Calculated properties

| Crystal | Space group | Functional | Remark | Result |
|---|---|---|---|---|
| Ba4ClF7 | Pm | HSE06 | - | unit cell volume (12 atoms) 252.9 Å³ |
| GeSiC2 | R3m | PBEsol | - | conventional cell volume (hexagonal axes, 12 atoms) 134.5 Å³ |
| orthorhombic GaAsO4 (gallium arsenate) | Cmmm, no. 65 | r²SCANh | - | unit cell volume 113.0 Å³; number of atoms in the cell 12 |
| cubic Mg3Bi | Pm-3m, no. 221 | PET-MAD-S 1.6 (machine-learned potential) | - | unit cell volume (4 atoms) 95.61 Å³ |
| epsilon-FeSi | P213 | r²SCAN | - | volume of the conventional unit cell 87.68 Å³; number of atoms in the cell 8 |
| orthorhombic BaPtTe | Cmcm, no. 63 | r²SCAN | - | unit-cell volume 350.5 Å³; number of formula units Z 4 |
| MgSnO2 | P4mm | rev-vdW-DF2 | - | unit cell volume 71.83 Å³; number of atoms in the cell 4; volume per atom 17.96 Å³ |
| Sn5S6 | P-1 | r²SCAN | - | conventional cell volume (11 atoms) 299.8 Å³; volume per atom 27.25 Å³ |
| monoclinic ScZr4N | C2/c, no. 15 | r²SCAN | - | conventional cell volume (Z = 4) 488.6 Å³; volume per atom 20.36 Å³ |
| cubic La4Mg3In | Im-3m, no. 229 | r²SCAN | - | unit cell volume 500.3 Å³; number of atoms in the cell 16; volume per atom 31.27 Å³ |
| tetragonal TaPt4 | I4/m, no. 87 | SevenNet-l3i5 (machine-learned potential) | - | unit cell volume 158.9 Å³; number of atoms in the cell 10 |
| Fe4MnNi2 | R-3m | PBE | - | unit cell volume (hexagonal axes) 243.9 Å³; number of atoms in the cell 21; volume per atom 11.62 Å³ |
| HfZrPt2Se4Te4 | C2/m | vdW-DF2 | - | volume of the conventional unit cell (24 atoms) 706.0 Å³ |
| tetragonal TiN (titanium nitride) | I4/mmm, no. 139 | r²SCAN | - | volume of the unit cell 38.10 Å³; number of atoms in the cell 4; volume per atom 9.524 Å³ |
| monoclinic Cu4GaFe3S8 | C2, no. 5 | PBEsol | not the ground state; doubtful: it relaxed to a cell whose proportions differ from the given one's by over 8% | cell volume V (Z = 2) 562.6 Å³ |
| PbB2S4 | I422 | r²SCAN | - | cell volume V (14 atoms) 271.0 Å³ |